DFT results

Formula & Symmetry & System & Method & Remark & Result \\
\hline
β-YF3-type YF$_{3}$(001)–Ni(001) interface & - & - & r2SCAN+rVV10 & - & interface spacing 1.88 Å \\
Eu(SO4)(OH) & P21/c & - & DFT (r2SCAN) & - & elastic stiffness constant C$_{46}$ 15.4 GPa \\
TaNbRu & I4mm, No. 107 & - & DFT (r2SCAN) & - & DOS within ~0.2 eV of E$_{F}$ 0.896 states/eV per atom; average Fermi velocity 3.881 10⁵ m/s \\
Ca$_{4}$MgIn$_{3}$ & R$\bar{3}$m, No. 166 & - & DFT (r2SCAN) & metallic, and in good metals electrons carry most of the heat & Pugh's ratio B/G 1.58; longitudinal sound velocity 4.12 km s⁻¹; shear sound velocity 2.41 km s⁻¹; average acoustic velocity 2.68 km s⁻¹; Debye temperature θ$_{D}$ 260 K; minimum lattice thermal conductivity 0.53 W/(m·K) \\
Ti$_{8}$TaNb$_{6}$ & R$\bar{3}$, No. 148 & - & DFT (r2SCAN) & - & K$_{0}$ 128 GPa \\
Ba3TeO6 & R-3 & - & DFT (r2SCAN) & - & Ba 5p orbital occupancy per atom 5.9; occupied Ba 5p band centre relative to the VBM -10.70 eV; Te 5s orbital occupancy per atom 0.7; occupied Te 5s band centre relative to the VBM -8.54 eV; Te 5p orbital occupancy per atom 1.3; occupied Te 5p band centre relative to the VBM -4.46 eV \\
Cu2MnGaS4 & I-42m & at 300 K & DFT (r2SCAN) & - & frequency below which phonons contribute 50% of κ$_{L}$ in 100 nm grains 57 cm⁻¹; frequency below which phonons contribute 90% of κ$_{L}$ in 100 nm grains 120 cm⁻¹ \\
Sr$_{3}$Ni$_{4}$Zn$_{2}$ & C2/m, No. 12 & - & DFT (r2SCAN) & - & electric field gradient V$_{zz}$ at Zn 7.24 ×10²¹ V/m²; (V$_{xx}$ − V$_{yy}$)/V$_{zz}$ at the Zn site 0.57; absolute value of the nuclear quadrupole coupling constant of zinc 21.4 MHz; maximum zinc nuclear quadrupole resonance (NQR) frequency 6.07 MHz \\
RbIrS$_{2}$ & R$\bar{3}$m, No. 166 & on the lattice of KIrS2 & r2SCAN+D3(BJ)-ATM & without LO-TO splitting & maximum zone-center phonon frequency (no LO-TO splitting) 366 cm⁻¹ \\
Cs3Cu2Cl5 & Pnma & - & r2SCAN+rVV10 & - & energy gain upon hole self-trapping 0.61 eV; single-particle level of the hole polaron measured from the VBM 1.29 eV \\
NaTi2SbO6 & P4mm & - & DFT (r2SCAN) & - & cell volume per atom 12.8 Å3/atom \\
Ca$_{2}$RhAl$_{3}$ & R$\bar{3}$m, No. 166 & La substitutional on Ca (La$_\text{Ca}$), 1 in 8 & DFT (r2SCAN) & - & DOS within ~0.4 eV of E$_{F}$ 0.488 states/eV per atom \\